{"compound": "Ca3N2", "space_group": "R-3c", "system": "interstitial N", "method": "HSE", "(0/1+) defect level above the top of the valence band [eV]": 1.17, "(0/1+) defect level below the bottom of the conduction band [eV]": 0.54, "(1-/0) defect level above the top of the valence band [eV]": 1.42, "(1-/0) defect level below the bottom of the conduction band [eV]": 0.30}
{"compound": "GaAlSb₂", "space_group": "R3m, #160", "system": "antisite Sb on the Al sublattice", "method": "HSE", "(1+/2+) defect level above the top of the valence band [eV]": 0.57, "(1+/2+) defect level below the bottom of the conduction band [eV]": 0.48, "(0/1+) defect level above the top of the valence band [eV]": 0.95, "(0/1+) defect level below the bottom of the conduction band [eV]": 0.10}
{"compound": "CsSbPo2", "space_group": "P21/c", "system": "Mg on Sb's site", "method": "r2SCAN+rVV10 with HSE06 band edges", "(1-/1+) defect level above the top of the valence band [eV]": 0.36, "(1-/1+) defect level below the bottom of the conduction band [eV]": 0.39}
{"compound": "anti-bixbyite Mg₃N₂", "system": "Al incorporated on the Mg sublattice", "method": "HSE", "remark": "further charges may be stable", "(0/1+) defect level above the top of the valence band [eV]": 2.72, "(0/1+) defect level below the bottom of the conduction band [eV]": 0.03}
{"compound": "Tl3SbS3", "space_group": "R3m", "system": "F on S's site", "method": "HSE", "(1-/1+) defect level above the top of the valence band [eV]": 1.62, "(1-/1+) defect level below the bottom of the conduction band [eV]": 0.32}
{"compound": "β-SnSe", "space_group": "Cmcm, #63", "system": "Sb incorporated on the Sn sublattice", "method": "HSE", "remark": "By its imaginary polar vibration the perfect crystal would distort at 0 K, and these numbers are for the undistorted form", "(0/1+) defect level above the top of the valence band [eV]": 0.48, "(0/1+) defect level below the bottom of the conduction band [eV]": 0.00}
{"compound": "double perovskite Ba₂InNbO₆", "system": "antisite In on the Ba sublattice", "method": "HSE", "(1-/1+) defect level above the top of the valence band [eV]": 2.49, "(1-/1+) defect level below the bottom of the conduction band [eV]": 2.63}
{"compound": "MgBeO₂", "space_group": "Pna2₁, #33", "system": "antisite Be on the Mg sublattice", "method": "r2SCAN with HSE06 band edges", "(0/1+) defect level above the top of the valence band [eV]": 1.08, "(0/1+) defect level below the bottom of the conduction band [eV]": 5.47}
{"compound": "MgHf₂O₅", "space_group": "Cmcm, #63", "system": "interstitial O", "method": "HSE", "(2-/1-) defect level above the top of the valence band [eV]": 3.71, "(2-/1-) defect level below the bottom of the conduction band [eV]": 2.74}
{"compound": "AlN", "system": "interstitial N paired with Sc incorporated on the Al sublattice", "method": "PBE0", "(1+/2+) defect level above the top of the valence band [eV]": 0.93, "(0/1+) defect level above the top of the valence band [eV]": 2.13, "(1-/0) defect level above the top of the valence band [eV]": 2.98, "(3-/1-) defect level above the top of the valence band [eV]": 5.30}
{"compound": "LiCaYBr6", "space_group": "P-31c", "system": "Tm on Ca's site", "method": "r2SCAN+rVV10 with HSE06 band edges", "remark": "further charges may be stable; 4f levels left out", "(0/1+) defect level above the top of the valence band [eV]": 4.38, "(0/1+) defect level below the bottom of the conduction band [eV]": 0.83}
{"compound": "Al₄GeO₈", "space_group": "C2/m, #12", "system": "Mg incorporated on the Al sublattice, Wyckoff site 4i, x = 0.24, y = 0, z = 0.64", "method": "DD-RSH-CAM", "remark": "further charges may be stable", "(1-/0) defect level above the top of the valence band [eV]": 2.70, "(1-/0) defect level below the bottom of the conduction band [eV]": 5.44}
{"compound": "IrSbTe", "space_group": "P213", "system": "Te vacancy", "method": "HSE", "(1+/2+) defect level above the top of the valence band [eV]": 0.39, "(1+/2+) defect level below the bottom of the conduction band [eV]": 0.87, "(0/1+) defect level above the top of the valence band [eV]": 0.50, "(0/1+) defect level below the bottom of the conduction band [eV]": 0.76}
{"compound": "hexagonal tungsten bronze-type AlF₃", "system": "interstitial F", "method": "HSE", "(0/1+) defect level above the top of the valence band [eV]": 0.59, "(0/1+) defect level below the bottom of the conduction band [eV]": 9.66, "(1-/0) defect level above the top of the valence band [eV]": 5.88, "(1-/0) defect level below the bottom of the conduction band [eV]": 4.37}
{"compound": "α-Ga₂O₃", "space_group": "R3̄c, #167", "system": "interstitial Li atom", "method": "r2SCAN with HSE06 band edges", "(0/1+) defect level above the top of the valence band [eV]": 4.60, "(0/1+) defect level below the bottom of the conduction band [eV]": 0.02}
{"compound": "Ge", "system": "Be on a lattice site", "method": "DD-RSH-CAM", "remark": "further charges may be stable", "(1-/0) defect level above the top of the valence band [eV]": 0.01, "(1-/0) defect level below the bottom of the conduction band [eV]": 0.68, "(2-/1-) defect level above the top of the valence band [eV]": 0.05, "(2-/1-) defect level below the bottom of the conduction band [eV]": 0.64, "expt.": "Ge (Fd-3m): defect level above the valence band 0.023 eV (for Be, acceptor), defect level above the valence band 24.81 meV (for Be, acceptor, ionization energy), defect level above the valence band 58.02 meV (for Be, singly ionized double acceptor Be-, optical absorption), defect level above the valence band 0.0245 eV (for Be, double acceptor, first level)"}